[HSE06] MgCrVO4 (Imma): computed lowest direct bandgap = 3.00 eV